formula, symmetry, functional, result
ordered Ba₀.₂Sr₀.₈Te, I4/mmm, r2SCAN+rVV10, Ba RMS displacement per axis at 0 K 0.040 Å; Sr RMS displacement per axis at 0 K 0.046 Å; Te RMS displacement per axis at 0 K 0.042 Å
PrCrGe3, P63/mmc, r2SCAN, Pr RMS displacement per axis at 0 K 0.038 Å; Cr RMS displacement per axis at 0 K 0.044 Å; Ge RMS displacement per axis at 0 K 0.041 Å
SrGeO3, P212121, r2SCAN, Sr RMS displacement per axis at 0 K 0.043 Å; Ge RMS displacement per axis at 0 K 0.038 Å; O RMS displacement per axis at 0 K 0.061 Å
MnInCrO₄, Imma, r2SCAN+U, Mn RMS displacement per axis at 0 K 0.043 Å; In RMS displacement per axis at 0 K 0.033 Å; Cr RMS displacement per axis at 0 K 0.036 Å; O RMS displacement per axis at 0 K 0.052 Å
ordered Mg₀.₅Cd₀.₂₅Zn₀.₂₅Se, I-42m, r2SCAN+rVV10, Mg RMS displacement per axis at 0 K 0.060 Å; Cd RMS displacement per axis at 0 K 0.046 Å; Zn RMS displacement per axis at 0 K 0.050 Å; Se RMS displacement per axis at 0 K 0.045 Å
Na₃POS₃, Cmc2₁, r2SCAN, Na RMS displacement per axis at 0 K 0.077 Å; P RMS displacement per axis at 0 K 0.048 Å; O RMS displacement per axis at 0 K 0.062 Å; S RMS displacement per axis at 0 K 0.061 Å
CaZn5, P6/mmm, r2SCAN, Ca RMS displacement per axis at 0 K 0.053 Å; Zn RMS displacement per axis at 0 K 0.048 Å
LaAuSb, P6₃/mmc, r2SCAN+rVV10, La RMS displacement per axis at 0 K 0.036 Å; Au RMS displacement per axis at 0 K 0.038 Å; Sb RMS displacement per axis at 0 K 0.037 Å
Ca₃NiTiO₆, R-3c, r2SCAN+U, Ca RMS displacement per axis at 0 K 0.047 Å; Ni RMS displacement per axis at 0 K 0.045 Å; Ti RMS displacement per axis at 0 K 0.039 Å; O RMS displacement per axis at 0 K 0.059 Å
BaSr₃Sb₂O, I4mm, r2SCAN+rVV10, Ba RMS displacement per axis at 0 K 0.042 Å; Sr RMS displacement per axis at 0 K 0.044 Å; Sb RMS displacement per axis at 0 K 0.040 Å; O RMS displacement per axis at 0 K 0.065 Å
Ba₃Ta₂VO₉, P-3m1, r2SCAN+U, Ba RMS displacement per axis at 0 K 0.035 Å; Ta RMS displacement per axis at 0 K 0.026 Å; V RMS displacement per axis at 0 K 0.037 Å; O RMS displacement per axis at 0 K 0.057 Å
Sr₆YMn(BO₃)₆, P-1, r2SCAN+U, Sr RMS displacement per axis at 0 K 0.041 Å; Y RMS displacement per axis at 0 K 0.037 Å; Mn RMS displacement per axis at 0 K 0.038 Å; B RMS displacement per axis at 0 K 0.053 Å; O RMS displacement per axis at 0 K 0.060 Å
Zn₃Mo₂O₉, P2₁/m, r2SCAN, Zn RMS displacement per axis at 0 K 0.046 Å; Mo RMS displacement per axis at 0 K 0.036 Å; O RMS displacement per axis at 0 K 0.067 Å
Ga₂GeTe, I-42d, r2SCAN+rVV10, Ga RMS displacement per axis at 0 K 0.046 Å; Ge RMS displacement per axis at 0 K 0.043 Å; Te RMS displacement per axis at 0 K 0.038 Å
Mn₂FeNbO₆, R3, r2SCAN+U, Mn RMS displacement per axis at 0 K 0.044 Å; Fe RMS displacement per axis at 0 K 0.040 Å; Nb RMS displacement per axis at 0 K 0.033 Å; O RMS displacement per axis at 0 K 0.056 Å
LiSr₂ReN₄, P2₁/m, r2SCAN, Li RMS displacement per axis at 0 K 0.084 Å; Sr RMS displacement per axis at 0 K 0.041 Å; Re RMS displacement per axis at 0 K 0.028 Å; N RMS displacement per axis at 0 K 0.060 Å